Simulation summary

SevenNet-l3i5 (machine-learned potential) gives monoclinic Cu4GeHfO8 (C2/m) a unit cell volume (28 atoms) of 314.2 Å³ and a volume per atom of 11.22 Å³.
r²SCAN gives Ba2MgGe2O7 (P-421m) a unit cell volume (24 atoms) of 391.2 Å³.